DFT results

compound, space group, theory, unit cell volume (hexagonal axes) [Å³], number of atoms in the cell, volume per atom [Å³]
NbZr₃C₄, R3̄m, DFT (PBE), 301.6, 24, 12.57